Computed values

Ce6TaO12 (No. 148) was studied in r2SCAN+U, where its field gradient Vzz (Ta) equals 21.6 ×10²¹ V/m², its field gradient's asymmetry (Ta) equals 0.00, its quadrupole coupling size (Ta) equals 1657 MHz and its highest NQR line (Ta) equals 355 MHz.

Within r2SCAN, LaPdCuAl (No. 160) is found to have a field gradient Vzz (Al) of 3.30 ×10²¹ V/m², a field gradient's asymmetry (Al) of 0.00, a quadrupole coupling size (Al) of 11.7 MHz and a highest NQR line (Al) of 3.50 MHz.

SrCu4Au8 (No. 139) was studied in r2SCAN, where its field gradient Vzz (Sr) equals 0.37 ×10²¹ V/m², its field gradient's asymmetry (Sr) equals 0.00, its quadrupole coupling size (Sr) equals 2.72 MHz, its highest NQR line (Sr) equals 0.453 MHz, its field gradient Vzz (Cu) equals 2.89 ×10²¹ V/m² and its field gradient's asymmetry (Cu) equals 0.63.

Fe2Rh5Ir2 (No. 2) was studied in r2SCAN, where its field gradient Vzz (Fe) equals 1.21 ×10²¹ V/m².

HfPd2Ga2 (Pmmn) was studied in r2SCAN, where its field gradient Vzz (Hf) equals -16.7 ×10²¹ V/m², its field gradient's asymmetry (Hf) equals 0.26, its quadrupole coupling size (Hf) equals 1362 MHz and its highest NQR line (Hf) equals 290 MHz.

Within r2SCAN, Ag2GeF7 (No. 15) is found to have a field gradient Vzz (Ag) of 9.47 ×10²¹ V/m², a field gradient's asymmetry (Ag) of 0.26, a field gradient Vzz (Ge) of 1.16 ×10²¹ V/m², a field gradient's asymmetry (Ge) of 0.24, a quadrupole coupling size (Ge) of 5.50 MHz and a highest NQR line (Ge) of 0.913 MHz.

Within r2SCAN, K2Pa2O5F2 (I4/mmm) is found to have a field gradient Vzz (K) of -1.90 ×10²¹ V/m², a field gradient's asymmetry (K) of 0.00, a quadrupole coupling size (K) of 2.77 MHz, a highest NQR line (K) of 1.38 MHz, a field gradient Vzz (Pa) of 15.7 ×10²¹ V/m² and a field gradient's asymmetry (Pa) of 0.00.

C14H18BrNOS (No. 4) was studied in r2SCAN+rVV10, where its field gradient Vzz (Br) equals 74.4 ×10²¹ V/m², its field gradient's asymmetry (Br) equals 0.11, its quadrupole coupling size (Br) equals 555 MHz and its highest NQR line (Br) equals 278 MHz.

CaAg2TiF8 (No. 10) was studied in r2SCAN, where its field gradient Vzz (Ag) equals 7.63 ×10²¹ V/m², its field gradient's asymmetry (Ag) equals 0.26, its field gradient Vzz (Ca) equals -6.25 ×10²¹ V/m², its field gradient's asymmetry (Ca) equals 0.78, its quadrupole coupling size (Ca) equals 6.17 MHz and its highest NQR line (Ca) equals 1.24 MHz.

Ta4MoFe3 (Pmmm) was studied in r2SCAN, where its field gradient Vzz (Mo) equals -6.30 ×10²¹ V/m², its field gradient's asymmetry (Mo) equals 0.60, its quadrupole coupling size (Mo) equals 3.35 MHz and its highest NQR line (Mo) equals 0.947 MHz.

RbNi(CN)2Br (I4/mmm) was studied in r2SCAN, where its field gradient Vzz (Rb) equals 3.86 ×10²¹ V/m², its field gradient's asymmetry (Rb) equals 0.00, its quadrupole coupling size (Rb) equals 12.5 MHz, its highest NQR line (Rb) equals 6.24 MHz, its field gradient Vzz (C) equals -5.47 ×10²¹ V/m² and its field gradient's asymmetry (C) equals 0.08.

CsKSiTe2S (No. 2) was studied in r2SCAN+rVV10, where its field gradient Vzz (Cs) equals -6.05 ×10²¹ V/m², its field gradient's asymmetry (Cs) equals 0.59, its quadrupole coupling size (Cs) equals 0.502 MHz, its highest NQR line (Cs) equals 0.104 MHz, its field gradient Vzz (K) equals 0.66 ×10²¹ V/m² and its field gradient's asymmetry (K) equals 0.74.

Within r2SCAN, DyCoC (No. 131) is found to have a field gradient Vzz (Co) of -12.2 ×10²¹ V/m², a field gradient's asymmetry (Co) of 0.09, a quadrupole coupling size (Co) of 124 MHz, a highest NQR line (Co) of 26.5 MHz, a field gradient Vzz (C) of -2.65 ×10²¹ V/m² and a field gradient's asymmetry (C) of 0.04.

Within r2SCAN, SrCaBiF2 (I4mm) is found to have a field gradient Vzz (F) of -1.44 ×10²¹ V/m² and a field gradient's asymmetry (F) of 0.23.

Na2In2B2P4O16(OH)2 (P21/c) was studied in r2SCAN, where its field gradient Vzz (Na) equals -0.50 ×10²¹ V/m², its field gradient's asymmetry (Na) equals 0.37, its quadrupole coupling size (Na) equals 1.27 MHz, its highest NQR line (Na) equals 0.648 MHz, its field gradient Vzz (In) equals -1.15 ×10²¹ V/m² and its field gradient's asymmetry (In) equals 0.99.

Within r2SCAN+rVV10, CsNiS (No. 12) is found to have a field gradient Vzz (Cs) of 6.35 ×10²¹ V/m², a field gradient's asymmetry (Cs) of 0.69, a quadrupole coupling size (Cs) of 0.527 MHz, a highest NQR line (Cs) of 0.107 MHz, a field gradient Vzz (Ni) of -6.06 ×10²¹ V/m² and a field gradient's asymmetry (Ni) of 0.90.